| formula | symmetry | functional | remark | formation energy [eV/atom] |
|---|---|---|---|---|
| Sr3PtAl3Sn2 | P-62m | DFT-HSE06 | doubtful: it includes the strain energy of another functional's geometry | -0.60 |
| CeReRuB₆ | Imm2 | DFT-r2SCAN | - | -0.50 |
| La₂AuCu | P4/mmm | PET-OMat-S (machine-learned potential) | - | -0.46 |
| ScVSi | P4/nmm | DFT-r2SCAN | - | -0.69 |